At the rev-vdW-DF2 level, MoSn<sub>2</sub>Te<sub>6</sub> (space group R-3) shows a conventional cell volume (hexagonal axes, Z = 3) of 804.7 Å³.
At the r2SCAN level, TiGeO4 (space group P-421m) shows a unit-cell volume of 118.4 Å³ and a number of atoms in the cell of 12.
At the mBEEF level, LaAgS (space group P4/nmm) shows a unit cell volume of 175.0 Å³, a number of formula units Z of 2 and a volume per atom of 29.16 Å³.
At the PBEsol level, Sr2Sc2CuAgTe6 (space group #38) shows a unit cell volume of 656.4 Å³ and a number of atoms in the cell of 24.
At the rigid-ion Morse (force field) level, Ba<sub>3</sub>ZrTi<sub>2</sub>O<sub>9</sub> (space group Cmm2) (remark: doubtful) shows a unit cell volume (Z = 2) of 404.0 Å³.
At the SevenNet-l3i5 (machine-learned potential) level, Eu<sub>2</sub>NiPdZn<sub>2</sub>Al<sub>4</sub> (space group Amm2) shows a unit cell volume of 390.9 Å³, a number of atoms in the cell of 20 and a volume per atom of 19.55 Å³.
According to HSE03, Ti<sub>4</sub>Mo (space group I4/m) has a unit cell volume (10 atoms) of 168.4 Å³.
At the r2SCAN level, PdTi<sub>8</sub>As<sub>4</sub>Te<sub>8</sub> (space group P3m1) shows a conventional cell volume (21 atoms) of 494.1 Å³.
At the r2SCAN+rVV10 level, RbSH·H<sub>2</sub>O (space group Cmc2<sub>1</sub>) shows a unit cell volume (24 atoms) of 383.0 Å³.
According to r2SCAN+rVV10, Ba<sub>3</sub>GeS<sub>5</sub> (space group Pnma) has a cell volume V of 987.1 Å³ and a number of formula units Z of 4.
At the PBEsol level, Cu2ZnSnS4 (space group I-4) shows a unit cell volume of 311.9 Å³ and a number of atoms in the cell of 16.
According to r2SCAN+rVV10, SrNi (space group P63/mmc) has a cell volume (Z = 4) of 225.0 Å³.